1. GaInO4Zn (R3m, No. 160), silver atom occupying an indium lattice site: r2SCAN with HSE06 band edges (−/2−) level relative to the valence band maximum 2.93 eV, (−/2−) level's depth below the conduction band minimum 0.08 eV